First-principles data

La1 Mg1 Pt2 Sc1 (space group F222) | vdW-DF2 | near-Fermi-level density of states (DOS, window half-width ≈ 0.4 eV) 0.835 states/eV per atom
Cr1 F6 Y1 (space group C2/m) | r2SCAN with spin–orbit coupling | MAE per unit volume 0.072 MJ/m³ | magneto-crystalline anisotropy energy E$_{MCA}$ 0.046 meV per magnetic atom | spin magnetization 0.34 T
Br6 Na3 Pu1 (space group R3) | r2SCAN+U | magnitude of the Pu spin magnetic moment with spin-orbit coupling 4.65 Bohr magnetons | net spin moment with SOC 4.86 μB per formula unit
rutile magnesium fluoride (space group P4$_{2}$/mnm), Va$_{F}$ defect | HSE06 hybrid DFT | E$_{ZPL}$ (hole capture, initial charge 0) 7.05 eV | Franck–Condon relaxation energy on hole trapping by the 0 charge state 2.17 eV | mean phonon energy ħω for hole capture at q = 0 52 meV | lower bound on the Huang–Rhys factor S for hole capture in charge state 0 41.8 | crossing-point barrier for nonradiative multiphonon hole capture by the center in charge state 0 2.75 eV | free-to-bound emission peak (radiative hole capture, initial q = 0) 4.88 eV
Be1 La3 S7 V1 (space group P6$_{3}$), 300 K | r2SCAN meta-GGA | lattice thermal conductivity κ$_{L}$ 1.7 W m⁻¹ K⁻¹ | isotopically pure lattice thermal conductivity 1.7 W m⁻¹ K⁻¹ | lattice thermal conductivity including grain-boundary scattering (100 nm grains) 1.3 W m⁻¹ K⁻¹ | lattice thermal diffusivity 1.0 mm²/s | constant-volume heat capacity 1.67 MJ/(m³ K) | heat-capacity-weighted phonon–phonon linewidth in per cent of frequency 1.9
Sr2RuPt3Ge4 (space group P-4m2) | r2SCAN meta-GGA | interband contribution to ε$_{2}$ at 0.5 eV 39 | interband contribution to ε$_{2}$ at 0.75 eV 48 | interband contribution to ε$_{2}$ at 1 eV 36 | interband contribution to ε$_{2}$ at 1.25 eV 29 | interband contribution to ε$_{2}$ at 1.5 eV 26 | interband contribution to ε$_{2}$ at 2 eV 19
lead diselenide (space group Fd$\bar{3}$m) | r2SCAN meta-GGA | calculated band-gap energy 0.00 eV
Cd1 O3 Pb1 (space group R$\bar{3}$) | r2SCAN meta-GGA | E$_{form}$ -1.12 eV per atom
Ca4 Ge1 P4 (space group P4$_{2}$/nmc), 300 K | r2SCAN meta-GGA | cubic anharmonicity of the forces at classical thermal amplitudes as a percentage of the harmonic term 19 | % of heat-carrying phonon scattering from 4ph processes 5 | wave-like tunneling share of κ$_{L}$ in percent 7
Bi3 Hf1 K3 Se8 (space group R$\bar{3}$m), 300 K | r2SCAN+rVV10 | lattice thermal conductivity κ$_{L}$ 1.4 W m⁻¹ K⁻¹ | isotopically pure lattice thermal conductivity 1.4 W m⁻¹ K⁻¹ | lattice thermal conductivity including grain-boundary scattering (100 nm grains) 1.1 W m⁻¹ K⁻¹ | lattice thermal diffusivity 1.1 mm²/s | constant-volume heat capacity 1.30 MJ/(m³ K) | heat-capacity-weighted phonon–phonon linewidth in per cent of frequency 3.9
Am1 I6 Na1 Rb2 (space group R$\bar{3}$m) | r2SCAN+rVV10 | magnitude of the Am spin magnetic moment with spin-orbit coupling 5.80 Bohr magnetons | net spin moment with SOC 5.87 μB per formula unit
Ba1 Sr4 Zn1 (space group P4/mmm), Al$_{Zn}$ defect, 1 in every 4 substituted | DFT (PBEsol) | near-Fermi-level density of states (DOS, window half-width ≈ 0.4 eV) 1.224 states/eV per atom
amorphous Sn6Te74S20 | r2SCAN with HSE06's shift (remark: a learned potential made the glass) | refractive index at 1550 nm 4.557
Al1 F5 In2 (space group I4mm) | r2SCAN+rVV10 | shear modulus of elasticity 2.5 GPa | E 7.2 GPa | Poisson's ratio ν 0.43 | ρ 3.92 g/cm³ | bulk modulus under hydrostatic loading 16.1 GPa | A$_{U}$ 0.50
GeSe (space group Cmcm) | r2SCAN+D4 | sliding energy barrier 5.41 meV Å⁻²
GST124 (space group Pbam) | r2SCAN shifted to the HSE06 gap with spin–orbit coupling | refractive index n along [100] at λ = 589 nm 4.54 | index of refraction for b-polarized light (589 nm) 4.35 | real part of the refractive index for E ∥ c at 589 nm 4.43 [lab value: GeSb2Te4 (amorphous): refractive index 4.1 (film, at 650 nm); GeSb2Te4 (rock salt, Fm-3m): refractive index 3.6 (film, at 650 nm, metastable crystalline)]
In12 Rh1 Sc4 (space group Im$\bar{3}$m) | r2SCAN meta-GGA | volume-specific absorption cross-section σ$_{abs}$/V of a small sphere in H₂O (400–700 nm) 13 μm²/μm³ | volume-specific absorption cross-section σ$_{abs}$/V of a small sphere in H₂O (700–1350 nm) 4.6 μm²/μm³
Bi6 La4 Rh7 (space group Im$\bar{3}$m) | r2SCAN meta-GGA | shortest Rh–Bi distance 2.82 Å | shortest La–Rh distance 3.24 Å
I4/mcm Ta2Si(101) on Pnnm Bi2O2S(110) | r2SCAN+rVV10 | minimum distance across the interface d$_{min}$ 1.76 Å
Pd6 Pt2 Sb1 (space group Immm) | r2SCAN meta-GGA | N(E$_{F}$) 1.00 per eV per atom
hexagonal CdSe (0001)B/cubic GaSb (111)A interface | r2SCAN+rVV10 | work of separation per unit area 1.23 J/m2 | minimum distance across the interface d$_{min}$ 2.52 Å | interfacial dipole energy -0.124 eV
F6 In1 Ti1 Zn1 (space group C2/c) | r2SCAN+U | mean Zn Bader volume 8.8 Å^3 | mean In Bader volume 30.8 Å^3 | mean Ti Bader volume 8.3 Å^3 | mean F Bader volume 16.1 Å^3
(213)-oriented strontium disulfide surface (space group I4/mcm) | r2SCAN+rVV10 | γ$_{surf}$ 0.80 J/m2
Ge1 Nb1 Zr1 (space group I4/mmm) | r2SCAN+SOC | near-Fermi-level density of states (DOS, window half-width ≈ 0.4 eV) 0.509 states/eV per atom
Ir1 Mo1 Ta2 (space group Fm$\bar{3}$m) | HSE06 hybrid DFT | calculated band-gap energy 0.00 eV
zincite (zinc oxide), Li$_{Zn}$-S$_{O}$ associate | HSE06 hybrid DFT (remark: shallow levels aren't counted) | lowest stable q -1 e
K3 O8 Ta2 Y1 (space group P$\bar{3}$m1) | r2SCAN meta-GGA | effective mass of conduction electrons within the a–b plane 0.50 m₀ | m$_{e}$* along c 0.67 m₀
In4 S1 Se1 Te2 (space group R3m) | rVV10 (remark: without LO-TO splitting) | maximum zone-center phonon frequency (no LO-TO splitting) 214 cm-1
Co1 Pd1 Ru1 V1 (space group Pmmm) | r2SCAN meta-GGA | shear sound speed (polycrystalline) 3.755 km/s | Debye temperature (elastic) 532.5 K
Hf4BN3 (space group Pm-3m) | r2SCAN meta-GGA | DOS(E$_{F}$) (with SOC) 0.26 per eV per atom | atomisation energy per atom including spin-orbit effects 7.24 eV per atom
Pm-3m TmIn3(100) on P42/mnm MgF2(100) | r2SCAN+rVV10 (remark: this method failed a lab check: work of separation) | work of separation per unit area 0.98 J/m2
Mo3 S2 Se2 Te2 (space group P3m1) | r2SCAN meta-GGA | near-Fermi-level density of states (DOS, window half-width ≈ 0.2 eV) 0.361 states/eV per atom